* CaMg5Zn2 [Immm]: DFT (r2SCAN) reflectance (450 nm) 75 %, reflectance (550 nm) 76 %, reflectance (633 nm) 75 %, reflectance (650 nm) 76 %